DFT results

When Cu5AgSi (P4/mmm) is calculated with r2SCAN, the unit cell volume is 93.21 Å³ and the number of formula units Z is 1.
When In2O3 (R3m) is calculated with RPBE+D3, the volume of the unit cell (hexagonal axes, Z = 3) is 211.7 Å³.
When double perovskite Ca3WO6 is calculated with PBE, the cell volume V (Z = 2) is 264.7 Å³.
We ran PET-OMAD-S (machine-learned potential) on Ba4MgSe5 (R-3m) and found that its unit cell volume (hexagonal axes) is 956.5 Å³ and its number of atoms in the cell is 30.
When Mo3NiB3 (Cmcm) is calculated with r2SCAN, the volume of the unit cell (Z = 4) is 287.0 Å³.
When CaPd3Ge (P4mm) is calculated with vdW-DF3-opt1, the unit cell volume (5 atoms) is 91.44 Å³ and the volume per atom is 18.29 Å³.
When GaIn4N5 (Imm2) is calculated with Hartree-Fock, the volume of the unit cell is 292.6 Å³, the number of formula units Z is 2 and the volume per atom is 14.63 Å³.
We ran rev-vdW-DF2 on Zr2S3Cl (P3m1) and found that its cell volume V is 133.2 Å³, its number of formula units Z is 1 and its volume per atom is 22.20 Å³.
When BaYCuTe3 (Cmcm) is calculated with PBEsol, the unit cell volume (Z = 4) is 718.3 Å³ and the volume per atom is 29.93 Å³.
We ran SevenNet-l3i5 (machine-learned potential) on ScTi2AlO6 (R3) and found that its volume of the unit cell (hexagonal axes) is 314.9 Å³ and its number of formula units Z is 3.
We ran PBE on Ba2LaBiO6 (P21/c) and found that its cell volume is 348.6 Å³, its number of atoms in the cell is 20 and its volume per atom is 17.43 Å³.
We ran PBE on GdRhPdSn (F-43m) and found that its volume of the unit cell is 310.4 Å³, its number of atoms in the cell is 16 and its volume per atom is 19.40 Å³.
When MnSiO3 (R-3) is calculated with MACE-MPA-0 (machine-learned potential), the conventional cell volume (hexagonal axes, Z = 6) is 299.3 Å³.
When AgPaSiO5 (C2/c) is calculated with r2SCAN, the volume of the unit cell (Z = 4) is 483.8 Å³ and the volume per atom is 15.12 Å³.
When CoAu7Bi4Sb12 (R-3) is calculated with r2SCAN, the unit cell volume (hexagonal axes, Z = 3) is 1828 Å³.
When Pa2O4F (R-3m) is calculated with r2SCAN, the volume of the conventional unit cell (hexagonal axes, 21 atoms) is 295.9 Å³ and the volume per atom is 14.09 Å³.
We ran PBEsol on AgCdInSe3 (Cc) and found that its cell volume (24 atoms) is 663.9 Å³ and its volume per atom is 27.66 Å³.
We ran r2SCAN on rock-salt BeSe and found that its unit cell volume (Z = 4) is 119.0 Å³.
When Sm2LuSi6N11 (P4bm) is calculated with r2SCAN, the unit cell volume (Z = 2) is 476.8 Å³.
When Pt6SbP (I4mm) is calculated with PET-OMAD-S (machine-learned potential), the cell volume is 253.0 Å³ and the number of formula units Z is 2.
When In5PAs3Sb (Imm2) is calculated with r2SCAN, the unit cell volume is 583.7 Å³ and the number of formula units Z is 2.
We ran r2SCAN+D3(BJ) on Bi5SbTe4S5 (Cm) and found that its unit-cell volume (30 atoms) is 899.0 Å³.
We ran r2SCAN on BaAu4 (I4/mmm) and found that its conventional cell volume (10 atoms) is 244.9 Å³ and its volume per atom is 24.49 Å³.
When SiO2 (P-4) is calculated with PBEsol, the unit cell volume (30 atoms) is 588.3 Å³ and the volume per atom is 19.61 Å³.